{"compound": "Bi2Te2Se on phosphorene", "method": "r2SCAN+rVV10 with HSE06 band edges", "remark": "this method failed a lab check: barrier for holes", "hole barrier from the lower sheet into the upper [eV]": 0.277}